Computed values

Crystal	Space group	Case	Functional	Mean specific surface energy [J m-2]	Mean direction-averaged surface stress (tensile positive) [N/m]
LiGaGe	P6₃mc, no. 186	(101̄1) facet, a half layer of Li termination above Ga	DFT (r2SCAN)	0.89	1.1
AgMg₂InTe₄	I4̄2m, no. 121	(110) facet, Mg₂Te₂ termination above AgInTe₂ and, on the other side, AgInTe₂ termination above Mg₂Te₂	r2SCAN+rVV10	0.43	0.3
antiperovskite Dy₃InN	-	(110) facet, 2 Dy termination above DyInN and, on the other side, DyInN termination above 2 Dy	DFT (r2SCAN)	1.63	1.2
Gd₃Sn₇	Cmmm, no. 65	(010) facet, Gd termination above Sn and, on the other side, 2 Sn termination above GdSn	DFT (r2SCAN)	0.73	0.1
Mg13Co	C2/m	(001) surface, ending in Mg over Mg and 2 Mg and, on the other side, ending in Mg over 2 Mg	DFT (r2SCAN)	0.88	0.7
Ti6O2N	P-31m	(10-11) surface, ending in Ti over Ti and, on the other side, ending in Ti over O, Ti and N	DFT (r2SCAN)	2.17	1.2
DyCuPb	P63mc	(0001) surface, ending in half a plane of Dy over Cu and, on the other side, ending in half a plane of Dy over Pb	DFT (r2SCAN)	1.39	0.2
ordered SnTe₀.₂₅Se₀.₇₅	Pm, no. 6	(101̄) facet, 2 Sn termination above TeSe and, on the other side, SnSe₂ termination above Sn	r2SCAN+rVV10	0.34	0.0
La2PdGa10	I4/mmm	(001) surface, ending in half a plane of La over Ga	DFT (r2SCAN)	1.13	1.8
LaMg₄Rh	Pmma, no. 51	(100) facet, Mg termination above Mg and LaMgRh and, on the other side, Mg termination above LaMgRh	DFT (r2SCAN)	0.94	0.5
La3NiIr2Zn3	P-62m	(11-20) surface, ending in 2 Zn over NiIr2 and, on the other side, ending in Zn over 2 La	DFT (r2SCAN)	1.07	0.8
Sc₃Ir₄Zn	P4/mmm, no. 123	(001) facet, Zn termination above Ir and, on the other side, Ir termination above Sc	DFT (r2SCAN)	2.19	1.7
SrZnSb2	Pnma	(100) surface, ending in half a plane of Sr over Sb and, on the other side, ending in half a plane of Sr over 2 Sb	r2SCAN+rVV10	0.86	-0.2
HoFe₂Ge₂	I4/mmm, no. 139	(101) facet, Fe termination above Ge and, on the other side, Ho termination above Fe	DFT (r2SCAN)	1.68	-0.2
Ni6Si2B	P-62m	(11-20) surface, ending in Ni over 2 Ni and, on the other side, ending in 2 Ni over Si2B	DFT (r2SCAN)	2.38	2.6
YCo₃B₂	P6/mmm, no. 191	(0001) facet, YB₂ termination above 3 Co and, on the other side, 3 Co termination above YB₂	DFT (r2SCAN)	2.58	1.6